Computed values

## AlCuBe2Te4 (I-42m), at 1.5 GPa
HSE results
softest optical mode frequency at q = 0 (negative if unstable): 77.38 cm-1

## wurtzite BeTe, conduction electrons
r2SCAN + spin-orbit coupling results
600 K Seebeck coefficient when doped to 1e+18 carriers per cubic centimeter: -681 μV K⁻¹
600 K Seebeck coefficient when doped to 1e+19 carriers per cubic centimeter: -483 μV K⁻¹
600 K Seebeck coefficient when doped to 1e+20 carriers per cubic centimeter: -293 μV K⁻¹
600 K Seebeck coefficient when doped to 1e+21 carriers per cubic centimeter: -131 μV K⁻¹

## NpHg2KBr8 (P-1)
r2SCAN+rVV10 results
ΔE_hull: 79 meV per atom
cohesive energy Ec: 2.78 eV atom⁻¹
theoretical density: 5.32 g cm⁻³
heat of formation with spin-orbit effects included: -1.163 eV atom⁻¹

## Cu2MgSr2 (P4/mbm)
r²SCAN results
Drude plasma energy ħΩ_p: 3.92 eV
r.m.s. Fermi speed: 4.92 ×10⁵ m/s
product of resistivity and mean free path: 17.4 ×10⁻¹⁶ Ω m²
minimum plasma frequency: 3.79 eV
maximum plasma frequency: 3.99 eV
ρ0λ along the best axis: 17.3 ×10⁻¹⁶ Ω m²

## PaHgSrBr6 (P-31c)
r2SCAN+rVV10 results
principal EFG component Vzz at the Sr site: 1.03 ×10²¹ V/m²
ηQ(Sr): 0.00
magnitude of e²qQ/h at the Sr site: 7.59 MHz
position of the highest-frequency peak in the strontium NQR spectrum: 1.27 MHz
principal EFG component Vzz at the Br site: 6.42 ×10²¹ V/m²
ηQ(Br): 0.77

## La3Ta2N5S2 (I4/mmm)
GW (G0W0 from r2SCAN) results
calculated smallest valence-to-conduction band separation at the same k-point: 1.19 eV
quasiparticle weight at the valence band maximum: 0.73
Z(CBM): 0.79
calculated electronic band gap Eg with SOC included: 0.87 eV
calculated Eg^dir (with SOC): 1.08 eV

## HfNdSbO6 (P312)
HSE results
remark: 4f levels left out
calculated smallest valence-to-conduction band separation at the same k-point: 5.42 eV

## GaCaCsS3 (Cmcm)
r2SCAN+rVV10 results
principal EFG component Vzz at the Cs site: 6.11 ×10²¹ V/m²
ηQ(Cs): 0.66
magnitude of e²qQ/h at the Cs site: 0.507 MHz
position of the highest-frequency peak in the cesium NQR spectrum: 0.104 MHz
principal EFG component Vzz at the Ca site: 1.58 ×10²¹ V/m²
ηQ(Ca): 0.28